First-principles data

Co5Zn [C2/m]
functional: r2SCAN
stiffness matrix element C$_{46}$: 18.7 GPa